Computed values

SrAg2MgF6 (P21/c), electrons by HSE06+SOC → highest power factor over relaxation time (300 K) 3.0 ×10¹⁰ W/(m K² s), highest power factor over relaxation time (600 K) 8.4 ×10¹⁰ W/(m K² s), highest power factor over relaxation time (900 K) 15 ×10¹⁰ W/(m K² s)
Ba4In6O13 (Iba2), n-type carriers by r²SCAN+SOC (remark: The undoped crystal's own electrons and holes change the coefficient by 10 μV/K or more up to 10¹⁸ per cm³ at 900 K, and the second set's often at heavier doping and lower temperature too. Those values hang on the gap, and on giving electrons and holes the same relaxation time. r2SCAN usually makes a gap too narrow. HSE06 gives these bands a gap of 1.65 eV) → highest power factor over relaxation time (300 K) 2.1 ×10¹⁰ W/(m K² s), highest power factor over relaxation time (600 K) 5.8 ×10¹⁰ W/(m K² s), highest power factor over relaxation time (900 K) 10 ×10¹⁰ W/(m K² s)
zircon-type ErVO4, hole carriers by r²SCAN+SOC → highest power factor over relaxation time (300 K) 14 ×10¹⁰ W/(m K² s), highest power factor over relaxation time (600 K) 37 ×10¹⁰ W/(m K² s), highest power factor over relaxation time (900 K) 52 ×10¹⁰ W/(m K² s)
Ba2BiScO5 (Cmc21), holes by r²SCAN+SOC (remark: The holes are so heavy that they may hop rather than move in bands, which the calculation assumes) → highest power factor over relaxation time (300 K) 12 ×10¹⁰ W/(m K² s), highest power factor over relaxation time (600 K) 17 ×10¹⁰ W/(m K² s), highest power factor over relaxation time (900 K) 17 ×10¹⁰ W/(m K² s)
K2ScSi4O10F (I4/m), hole carriers by r²SCAN+SOC → highest power factor over relaxation time (300 K) 8.7 ×10¹⁰ W/(m K² s), highest power factor over relaxation time (600 K) 9.8 ×10¹⁰ W/(m K² s), highest power factor over relaxation time (900 K) 9.1 ×10¹⁰ W/(m K² s)
Cu2CdSiTe2S2 (C2), n-type carriers by r²SCAN+SOC → highest power factor over relaxation time (with a coefficient of at least 100 microvolt per K, 300 K) 1.5 ×10¹⁰ W/(m K² s), highest power factor over relaxation time (with a coefficient of at least 100 microvolt per K, 600 K) 13 ×10¹⁰ W/(m K² s), highest power factor over relaxation time (with a coefficient of at least 100 microvolt per K, 900 K) 29 ×10¹⁰ W/(m K² s)
C4H12N12Na2O6 (C2/m), hole carriers by r²SCAN+SOC (remark: The holes are so heavy that they may hop rather than move in bands, which the calculation assumes) → highest power factor over relaxation time (300 K) 1.3 ×10¹⁰ W/(m K² s), highest power factor over relaxation time (600 K) 0.73 ×10¹⁰ W/(m K² s), highest power factor over relaxation time (900 K) 0.53 ×10¹⁰ W/(m K² s)
BaAg2SiTe3Se (P1), n-type carriers by r²SCAN+SOC (remark: The undoped crystal's own electrons and holes change the coefficient by 10 μV/K or more up to 10¹⁸ per cm³ at 300 K, up to 10¹⁹ at 600 K and up to 10¹⁹ at 900 K, and the second set's often at heavier doping and lower temperature too. Those values, of which some even have their sign reversed, hang on the gap, and on giving electrons and holes the same relaxation time. r2SCAN usually makes a gap too narrow. HSE06 gives these bands a gap of 0.55 eV) → highest power factor over relaxation time (300 K) 3.8 ×10¹⁰ W/(m K² s), highest power factor over relaxation time (600 K) 12 ×10¹⁰ W/(m K² s), highest power factor over relaxation time (900 K) 20 ×10¹⁰ W/(m K² s)